r2SCAN+rVV10 predicts that SrTiO3 (100) (Pm-3m) covered by AlP (100) (F-43m), coincidence cell 3 has a work of separation of 1.97 J/m², a shortest distance across of 1.83 Å and an interface dipole of 1.34 eV.